Simulation summary

Nb2NiAl3 (R-3m)
functional: PBEsol
wavenumber of the lowest-lying optical phonon at the Brillouin zone centre (negative if imaginary): 127.9 cm⁻¹

Ba2HfMnO6 (Fm-3m)
functional: PBEsol
remark: not the ground state
wavenumber of the lowest-lying optical phonon at the Brillouin zone centre (negative if imaginary): 128.5 cm⁻¹

WMo8 (I4/mmm)
functional: EAM (force field)
wavenumber of the lowest-lying optical phonon at the Brillouin zone centre (negative if imaginary): 120.2 cm⁻¹

Pd2AgAl (P4/mmm)
functional: PET-OMat-S (machine-learned potential)
wavenumber of the lowest-lying optical phonon at the Brillouin zone centre (negative if imaginary): 95.87 cm⁻¹

Ta2WMo8 (C2/m)
functional: PBEsol
wavenumber of the lowest-lying optical phonon at the Brillouin zone centre (negative if imaginary): 102.3 cm⁻¹

HgNi (Pm-3m), -1.5% biaxial strain in the (001) plane
functional: HSE06
wavenumber of the lowest-lying optical phonon at the Brillouin zone centre (negative if imaginary): 174.9 cm⁻¹

Mn2Co3Al (P-3m1)
functional: MACE-MPA-0 (machine-learned potential)
wavenumber of the lowest-lying optical phonon at the Brillouin zone centre (negative if imaginary): 105.2 cm⁻¹

Hf2NbC3 (P-3m1)
functional: MACE-MPA-0 (machine-learned potential)
wavenumber of the lowest-lying optical phonon at the Brillouin zone centre (negative if imaginary): 116.6 cm⁻¹

MgPb2I6 (C2/m), +3% uniaxial strain along [010], other dimensions held
functional: r²SCAN+D3(BJ)
wavenumber of the lowest-lying optical phonon at the Brillouin zone centre (negative if imaginary): 15.20 cm⁻¹

KMgSb (P4/nmm)
functional: PBEsol
wavenumber of the lowest-lying optical phonon at the Brillouin zone centre (negative if imaginary): 75.31 cm⁻¹
average κL at 300 K: 3.255 W m⁻¹ K⁻¹
phonon thermal conductivity κph in the plane normal to c at 300 K: 4.185 W m⁻¹ K⁻¹
κL,c(300 K): 1.395 W m⁻¹ K⁻¹
Tr(κL)/3 at 300 K with zero isotopic mass variance: 3.318 W m⁻¹ K⁻¹

In3Al2P2Sb3 (R3m), [1-100] axis strained uniaxially by +3%
functional: PET-OMat-S (machine-learned potential)
wavenumber of the lowest-lying optical phonon at the Brillouin zone centre (negative if imaginary): 25.34 cm⁻¹

cubic Mg2Si, at p = 6 GPa
functional: SG4
wavenumber of the lowest-lying optical phonon at the Brillouin zone centre (negative if imaginary): 292.5 cm⁻¹

Be2Cd2Se3S (Cm), on the lattice of Be2Zn2Se3S
functional: PBEsol
wavenumber of the lowest-lying optical phonon at the Brillouin zone centre (negative if imaginary): 22.70 cm⁻¹
orientationally averaged electronic relative permittivity εr,∞: 6.925
orientationally averaged refractive index in the long-wavelength limit: 2.631

Ra2MgSeO6 (Fm-3m)
functional: PBEsol
wavenumber of the lowest-lying optical phonon at the Brillouin zone centre (negative if imaginary): 108.4 cm⁻¹

C40 TaGe2, +2.25% [0001]/[1-100] shear strain
functional: PBEsol
wavenumber of the lowest-lying optical phonon at the Brillouin zone centre (negative if imaginary): 71.88 cm⁻¹

KAgF6 (R-3m), at p = 4.5 GPa
functional: r2SCAN
wavenumber of the lowest-lying optical phonon at the Brillouin zone centre (negative if imaginary): -79.41 cm⁻¹
orientationally averaged electronic relative permittivity εr,∞: 3.206
orientationally averaged refractive index in the long-wavelength limit: 1.790